DFT results

1. Zr2InGa [P4/mmm]: PET-OMat-S (machine-learned potential) lowest optical-branch frequency at the BZ center (negative for an imaginary mode) 90.30 cm-1
2. ZrNiGe [P6_3mc]: r2SCAN meta-GGA average volume per atom 15.9 A^3/atom
3. CdB2PbO6 [R-3]: SevenNet-0 (machine-learned potential) lowest optical-branch frequency at the BZ center (negative for an imaginary mode) 103.1 cm-1
4. CaYSi3 [Cmcm]: r2SCAN meta-GGA ρλ along the worst axis 24.5 ×10⁻¹⁶ Ω m²
5. rocksalt cadmium sulfide [Fm-3m], (110)-plane biaxial strain: +1%, cell clamped out of plane: DFT (PBEsol) lowest optical-branch frequency at the BZ center (negative for an imaginary mode) 122.7 cm-1
6. Co6Ni6H5 [P-3m1], double counting: fixed, bands: r2scan, kelvin: 600: r2SCAN+DMFT at 600 K with a fixed double counting, paramagnetic DMFT gap in the paramagnetic phase 0.0 eV, largest long-time local moment (z component, paramagnetic DMFT) 0.71 μB, maximum root-mean-square z component of the instantaneous local moment in DMFT 1.59 μB
7. Sr2Ge2Se5 [P21/c], P on Se's site, site 4e at 0.1 0.09 0.94: HSE06 hybrid DFT charge-state transition level (+1/-1) referenced to the VBM 1.08 eV, charge-state transition level (+1/-1) under the CBM 1.07 eV
8. SiSeS [P2_1/c], temperature: 300: Boltzmann equation in PET-MAD, on a structure that the potential relaxed and DFT didn't relative coherence contribution to the lattice thermal conductivity at 300 K (BTE, machine-learned potential) 2.66 %, four-phonon scattering fraction for heat-carrying phonons at 300 K (BTE, MLIP) 9.9 %, phonon MFP at 50% of cumulative κL at 300 K from the Boltzmann transport equation with an MLIP 21.7 nm, κph(300 K) along a from Boltzmann transport with a machine-learned force field 0.76 W/(m·K), κph,b (300 K, MLIP + BTE) 2.86 W/(m·K), c-axis lattice thermal conductivity at 300 K from the Boltzmann transport equation with a machine-learned potential 5.51 W/(m·K)
9. MgYAl4 [P-3m1]: DFT (PBEsol) ρph(300 K) in the ab plane 23.77 micro-ohm cm, ρc (phonon-limited, 300 K) 28.29 micro-ohm cm, electron-phonon mass enhancement parameter λ 0.350, electron mean free path (EMFP) at 300 K 7.665 nm
10. Pb4SnSeTe4 [R-3m], (11-20) facet, film thickness 6.7 Å: DFT-LDA (remark: doubtful: it includes the strain energy of another functional's geometry) surface energy σ 0.58 J/m²
11. LiHf2Ti [P4/mmm]: HSE06 hybrid DFT N(E) within ~0.2 eV of EF 0.539 states/eV per atom, average Fermi velocity 3.187 10⁵ m/s, G_VRH 44.74 GPa, Young's modulus (Voigt–Reuss–Hill average) 107.8 GPa, elastic stiffness c11 159.4 GPa, elastic stiffness c12 9.65 GPa
12. NaGe10MoTe8Se4 [P3m1]: HSEsol max. atomic moment 2.15 μB, magnetisation μ0M 0.06 T
13. CsRbTlBr3 [P2_1/m]: r2SCAN+rVV10 magnitude of CQ(Rb) 7.21 MHz, Rb NQR frequency ν_NQR (highest line) 3.61 MHz, EFG tensor eigenvalue Vzz for Tl 7.28 ×10²¹ V/m², asymmetry parameter of the electric field gradient at Tl 0.45
14. Rh2Ti4S9 [P-3c1]: r2SCAN meta-GGA EFG tensor eigenvalue Vzz for Rh -0.20 ×10²¹ V/m², asymmetry parameter of the electric field gradient at Rh 0.42
15. skippenite (Bi2TeSe2): HSE06 + SOC intrinsic S at 300 K -203 uV/K, intrinsic S at 600 K -98 uV/K
16. Ga3AlP2As2 [Fmm2], under +3.6% shear between [010] and [001]: r2SCAN meta-GGA strain energy per atom 5.641 meV per atom, shear stress τ 2.332 GPa
17. BiSbS3 [C2/m], 121Sb Mössbauer spectrum: r2SCAN+rVV10 isomer shift (IS) at the Sb site relative to InSb -4.92 mm/s, quadrupolar coupling constant at the Sb nucleus 6.39 mm/s, EFG tensor eigenvalue Vzz for Sb -14.6 ×10²¹ V/m², asymmetry parameter of the electric field gradient at Sb 0.16
18. SrCa2Sb2 [P-3m1]: r2SCAN meta-GGA magnetic moment 0.00 Bohr magnetons per atom
19. Sr2CuZn [R3m], under uniaxial strain of +3.6% in the [11-20] direction: PET-MAD-S 1.6 (machine-learned potential) lowest optical-branch frequency at the BZ center (negative for an imaginary mode) 70.33 cm-1
20. MgIn4SnSe8 [R3m]: r2SCAN+rVV10 ρλ along the worst axis 55.4 ×10⁻¹⁶ Ω m²
21. Rh3IrAl4 [P4/mmm]: MACE-MPA-0 (machine-learned potential) lowest optical-branch frequency at the BZ center (negative for an imaginary mode) 79.67 cm-1
22. Rh2VGa [Pmmn]: r2SCAN meta-GGA average volume per atom 13.6 A^3/atom
23. NiCu6Ge [P4/mmm], (112) facet: RPBE (remark: on (112), nearest to Ni) DFT-RPBE H2 dissociation barrier starting from the gas-phase molecule 0.07 eV
24. Sr3V2O8 [C2], -0.8% biaxial strain in the (001) plane: DFT (PBEsol) a-axis lattice constant 9.603 Å, lattice parameter b 5.532 Å, c lattice constant 7.439 Å, mass per unit volume 4.587 g/cm³, average nearest-neighbor distance 1.883 Å, shortest V–neighbor distance in the first coordination shell 1.701 Å
25. scandium monogermanide [Cmcm], Ge 3d core level, reference: germanium, in space group 227: r2SCAN meta-GGA binding energy EB (EF = 0) 28.59 eV, core-level shift (CLS) -0.77 eV, initial-state component of the XPS chemical shift -0.48 eV, final-state screening contribution to the chemical shift -0.29 eV
26. Pd2Cu3In2 [C2/m], lattice fixed to that of Pd2Au3In2: DFT (PBEsol) average nearest-neighbor distance 2.787 Å, ⟨dNN⟩ (Cu site, 12-fold coordination) 2.901 Å
27. CdGaSbSe [R3m]: r2SCAN+rVV10 and r2SCAN average high-frequency dielectric constant ε∞ 10.15
28. AuAlTe [C2/m], at a temperature of 600 K: r2SCAN+rVV10 median speed of the phonons responsible for heat conduction along the easiest heat-flow direction 1.3 km s⁻¹, κ-weighted median phonon lifetime for transport along the most conductive direction 8.0 ps
29. Fr4TlSbCl12 [P4/mmm]: r2SCAN+rVV10 chlorine 3p occupation number per atom 5.5, centroid of the occupied Cl 3p PDOS (E_VBM = 0) -1.72 eV
30. YMg4Zn [Pmma]: r2SCAN meta-GGA ε2 at 0.5 eV excluding the intraband (Drude) term 46, ε2 at 0.75 eV excluding the intraband (Drude) term 48, ε2 at 1 eV excluding the intraband (Drude) term 54, ε2 at 1.25 eV excluding the intraband (Drude) term 54, ε2 at 1.5 eV excluding the intraband (Drude) term 39, ε2 at 2 eV excluding the intraband (Drude) term 22
31. Sc2CuIn [P4/mmm]: r2SCAN meta-GGA shortest Sc–Cu distance 2.81 Å, shortest Sc–In distance 3.09 Å
32. Sc8Zr4In [C2/m]: r2SCAN meta-GGA ΔEf -0.03 eV per atom